compound	space group	functional	remark	result
HfFe2BaO6	R32, No. 155	PET-OMat-S (machine-learned potential)	-	conventional cell volume (hexagonal axes) 374.2 Å³; number of atoms in the cell 30; volume per atom 12.47 Å³
Ga3InSbAs3	Pmm2, No. 25	HSE06	doubtful: two programs disagree under PBEsol	volume of the conventional unit cell 205.3 Å³; number of formula units Z 1; volume per atom 25.66 Å³
U2PaO6	Immm, No. 71	r²SCAN+U	-	unit-cell volume 247.0 Å³; number of atoms in the cell 18; volume per atom 13.72 Å³
PtHg2I6	P-1, No. 2	vdW-DF3-opt2	-	unit cell volume 326.3 Å³; number of atoms in the cell 9
LiAl(NH2)4	P21/c	r²SCAN+rVV10	-	conventional cell volume (Z = 4) 469.8 Å³; volume per atom 8.390 Å³
CsCaSbBr6	P312	PBEsol	-	unit cell volume (9 atoms) 370.6 Å³; volume per atom 41.17 Å³
SiSn	P4122, No. 91	GFN1-xTB (tight binding)	-	volume of the unit cell 214.3 Å³; number of formula units Z 4; volume per atom 26.79 Å³
ordered In0.5Al0.5N	Pmc21, No. 26	PET-OMat-S (machine-learned potential)	-	unit cell volume (8 atoms) 104.7 Å³
Zr2SrBaO6	R3m, No. 160	r2SCAN	-	unit-cell volume (hexagonal axes) 437.7 Å³; number of atoms in the cell 30
ZnSnO3	C2/m	PBEsol	-	volume of the unit cell (Z = 4) 244.3 Å³
CuPtHf4	P4/mmm, No. 123	SevenNet-0 (machine-learned potential)	-	unit cell volume (Z = 1) 116.1 Å³
MnNi3Ge2	P63/mmc	r2SCAN	-	conventional cell volume 148.6 Å³; number of atoms in the cell 12; volume per atom 12.38 Å³
HgSnSTe	R3m, No. 160	PET-OMAD-S (machine-learned potential)	-	volume of the conventional unit cell (hexagonal axes) 395.4 Å³; number of formula units Z 3; volume per atom 32.95 Å³
Sn4PtIrCa2	Amm2, No. 38	r2SCAN	-	volume of the unit cell 361.8 Å³; number of formula units Z 2
Nb4CuIn	I422	HSE06	-	volume of the unit cell (12 atoms) 212.4 Å³
ScAuTe3	P21/m, No. 11	r²SCAN+rVV10	-	volume of the unit cell (Z = 8) 1169 Å³; volume per atom 29.23 Å³
ZrNi5	Cmmm	PBEsol	-	unit cell volume (12 atoms) 142.6 Å³; volume per atom 11.88 Å³
Hf2ZnCaN4	P2/m, No. 10	r2SCAN	-	unit cell volume (Z = 10) 1006 Å³; volume per atom 12.58 Å³
C5As4	R3c, No. 161	rev-vdW-DF2	-	cell volume (hexagonal axes, 54 atoms) 1112 Å³
Cd3AsBi	Cmme, No. 67	PBE	-	volume of the conventional unit cell 596.9 Å³; number of atoms in the cell 20; volume per atom 29.84 Å³
ordered Cd0.75Zn0.25Te	Pmn21, No. 31	r²SCAN+rVV10	-	volume of the unit cell (16 atoms) 526.1 Å³
Mg5SrP4	P-3m1, No. 164	r²SCAN+rVV10	-	unit cell volume (Z = 1) 211.3 Å³
B2 YRh	Pm-3m	PET-OMat-S (machine-learned potential)	-	cell volume V (2 atoms) 40.42 Å³
Cd2Ba3As4	C2/m, No. 12	PET-OMat-S (machine-learned potential)	-	volume of the conventional unit cell (18 atoms) 552.9 Å³